We ran r2SCAN shifted to the HSE06 gap on Pu₂BiNa₃S₆ (C2/m, monoclinic) and found that its RI (long-wavelength limit) is 2.28, its high-frequency dielectric constant is 5.20, its index of refraction n for 589 nm light is 2.38, its zero-frequency electronic birefringence Δn(0) is 0.193, its double refraction for 589 nm light is 0.241 and its Abbe no. is 16.
We ran r2SCAN shifted to the HSE06 gap on TaSr₂Na₃O₆ (C2/m, monoclinic) and found that its RI (long-wavelength limit) is 1.81, its high-frequency dielectric constant is 3.28, its index of refraction n for 589 nm light is 1.84, its zero-frequency electronic birefringence Δn(0) is 0.051, its double refraction for 589 nm light is 0.054 and its Abbe no. is 35.
We ran r2SCAN shifted to the HSE06 gap on Na₆O₅AsBr (F4̄3m, cubic) and found that its RI (long-wavelength limit) is 1.59, its high-frequency dielectric constant is 2.52, its index of refraction n for 589 nm light is 1.61, its Abbe no. is 29, its direct-transition absorption onset at α = 1 × 10⁴ cm⁻¹ is 3.65 eV and its calculated energy difference ΔE (absorption onset minus band gap) is 0.07 eV.
We ran r2SCAN+rVV10 shifted to the HSE06 gap on NaRbTe (P4/nmm, tetragonal) and found that its RI (long-wavelength limit) is 2.03, its high-frequency dielectric constant is 4.12, its index of refraction n for 589 nm light is 2.16, its zero-frequency electronic birefringence Δn(0) is 0.024, its double refraction for 589 nm light is 0.029 and its Abbe no. is 9.5.
We ran r2SCAN+rVV10 shifted to the HSE06 gap on Sn₂K₂S₃ (I2₁3, cubic) and found that its RI (long-wavelength limit) is 2.48, its high-frequency dielectric constant is 6.17, its index of refraction n for 589 nm light is 2.91, its direct-transition absorption onset at α = 1 × 10⁴ cm⁻¹ is 1.61 eV, its calculated energy difference ΔE (absorption onset minus band gap) is 0.07 eV and its direct-transition absorption onset at α = 10 × 10⁴ cm⁻¹ is 2.05 eV.
We ran r2SCAN+U shifted to the HSE06 gap on RuNiNaF₆ (C2/m, monoclinic) and found that its RI (long-wavelength limit) is 1.50, its high-frequency dielectric constant is 2.26, its index of refraction n for 589 nm light is 1.53, its zero-frequency electronic birefringence Δn(0) is 0.039, its double refraction for 589 nm light is 0.058 and its direct-transition absorption onset at α = 1 × 10⁴ cm⁻¹ is 2.96 eV.
When ZrCu₂RbCsSe₄ (P2, monoclinic) is calculated with r2SCAN+rVV10 shifted to the HSE06 gap, the RI (long-wavelength limit) is 2.35, the high-frequency dielectric constant is 5.51, the index of refraction n for 589 nm light is 2.51, the zero-frequency electronic birefringence Δn(0) is 0.144, the double refraction for 589 nm light is 0.185 and the Abbe no. is 9.9.
When C₂₂H₁₄Cl₂F₄N₆O₂Zn (C2, monoclinic) is calculated with r2SCAN+rVV10 shifted to the HSE06 gap, the RI (long-wavelength limit) is 1.81, the high-frequency dielectric constant is 3.27, the index of refraction n for 589 nm light is 1.88, the zero-frequency electronic birefringence Δn(0) is 0.234, the double refraction for 589 nm light is 0.258 and the Abbe no. is 14.